MACE-MPA-0 (machine-learned potential) predicts that AlSnSb (aluminum tin antimonide) in #164 (remark: without LO-TO splitting) has a highest Γ-point phonon frequency of 326 cm-1.